Computed values

ordered BeSiP0.5As1.5 (C2)
functional: PET-OMat-S (machine-learned potential)
lowest zone-centre optic mode frequency (negative when imaginary): 130.4 cm-1

W2GaP (P4mm)
functional: LDA
lowest zone-centre optic mode frequency (negative when imaginary): 134.4 cm-1

LiBiOSe (P4/nmm), -1.5% biaxial strain parallel to (001)
functional: r2SCAN+D3(BJ)
lowest zone-centre optic mode frequency (negative when imaginary): 53.08 cm-1
mean electronic dielectric constant ε_∞: 7.662
polarization-averaged long-wavelength refractive index: 2.768

Li4Sr3SnSiN6 (Cm)
functional: r2SCAN
lowest zone-centre optic mode frequency (negative when imaginary): 54.49 cm-1
mean electronic dielectric constant ε_∞: 5.040
polarization-averaged long-wavelength refractive index: 2.245

NaYIn2I6 (R3)
functional: PBEsol
lowest zone-centre optic mode frequency (negative when imaginary): 29.20 cm-1
mean electronic dielectric constant ε_∞: 4.987
polarization-averaged long-wavelength refractive index: 2.233
signed birefringence (n_ε − n_ω): -0.074

Cd5Pb3S7Te (Cm)
functional: MACE-MPA-0 (machine-learned potential)
lowest zone-centre optic mode frequency (negative when imaginary): 20.86 cm-1

La6Co2Pd (P-31m)
functional: SevenNet-0 (machine-learned potential)
remark: doubtful: it relaxed to a cell whose proportions differ from the given one's by over 8%
lowest zone-centre optic mode frequency (negative when imaginary): -32.97 cm-1

Al2BiSbTe4 (P2/m), on the lattice of Al2BiAsTe4
functional: PET-OMAD-S (machine-learned potential)
lowest zone-centre optic mode frequency (negative when imaginary): 30.97 cm-1